DFT results

GAM gives Cu3Pt5 (Cmmm, no. 65) a unit-cell volume (16 atoms) of 234.5 Å³.